Simulation summary

According to HSE06@PBE, a sheet of WS2 (two layers, turned 180°, S over S) has an electron affinity (EA) of 3.52 eV.